First-principles data

Formula, Symmetry, System, Theory, Highest power factor over relaxation time (300 K) [×10¹⁰ W/(m K² s)], Highest power factor over relaxation time (600 K) [×10¹⁰ W/(m K² s)], Highest power factor over relaxation time (900 K) [×10¹⁰ W/(m K² s)]
cubic strontium titanate, Pm-3m, n-type carriers, HSE06+SOC, 22, 65, 110